DFT results

PBEsol+DMFT gives V$_{2}$TiS$_{4}$Se$_{2}$ (No. 156) a Sommerfeld coefficient γ of 27.315 mJ/(mol K²).

PBEsol+DMFT predicts that Ta$_{2}$Cr$_{3}$C$_{2}$N$_{3}$ (No. 156) (-2.25% biaxial strain in the (0001) plane) has a Sommerfeld coefficient γ of 6.89 mJ/(mol K²).

PBEsol+DMFT predicts that Co2Ag2Cu3 (I4mm) has a Sommerfeld coefficient γ of 53.536 mJ/(mol K²).

PBEsol+DMFT gives Pt$_{2}$RhCo$_{4}$Ni (No. 123) a Sommerfeld coefficient γ of 115.20 mJ/(mol K²).

PBEsol+DMFT gives AgNiS$_{2}$ (No. 194) (+2.25% biaxial strain in the (0001) plane, other dimensions held) a Sommerfeld coefficient γ of 9.712 mJ/(mol K²).

PBEsol+DMFT predicts that SnNiSb (F-43m) has a Sommerfeld coefficient γ of 4.815 mJ/(mol K²).

PBEsol+DMFT predicts that Rh$_{3}$NiGa$_{2}$ (No. 65) has a Sommerfeld coefficient γ of 28.962 mJ/(mol K²).

PBEsol+DMFT gives Ti6O (P-31m) (-2.4% biaxial strain in the (11-20) plane) a Sommerfeld coefficient γ of 15.505 mJ/(mol K²).